Calculated properties

## rhombohedral AlInS3 [R3m]
LDA results
volume of the conventional unit cell (hexagonal axes, Z = 3): 307.6 Å³

## tetragonal CSi9 [I-4]
LDA results
volume of the conventional unit cell: 344.7 Å³
number of formula units Z: 2

## monoclinic TlAuSe2 [P2_1/c]
r2SCAN+rVV10 results
volume of the conventional unit cell: 430.9 Å³
number of formula units Z: 4

## cubic Ir3RhIn4 [Im-3m]
HSE results
volume of the conventional unit cell (16 atoms): 265.2 Å³

## YIn23Al8P32 [P-42m]
r2SCANh results
volume of the conventional unit cell (64 atoms): 1556 Å³
volume per atom: 24.32 Å³

## SrMg2As2O8 [P-3]
AM05 results
volume of the conventional unit cell (Z = 1): 208.4 Å³
volume per atom: 16.03 Å³

## trigonal SrSn2Te3 [P-3m1]
PET-OMat-S (machine-learned potential) results
volume of the conventional unit cell: 209.3 Å³
number of atoms in the cell: 6

## Ba2LaVO6 [I4/m]
GGA-PBE results
volume of the conventional unit cell (20 atoms): 310.5 Å³

## monoclinic FeIr2Ge4 [C2/m]
r²SCAN results
volume of the conventional unit cell (Z = 2): 237.4 Å³

## orthorhombic CuCrTiSe4 [Ima2]
MACE-MPA-0 (machine-learned potential) results
remark: doubtful
volume of the conventional unit cell (28 atoms): 580.6 Å³

## tetragonal Bi3Se3O2 [I4/mmm]
r2SCAN+D3(BJ) results
volume of the conventional unit cell (Z = 4): 722.0 Å³

## Mg2STe [I-42d]
r²SCAN results
volume of the conventional unit cell: 441.3 Å³
number of atoms in the cell: 16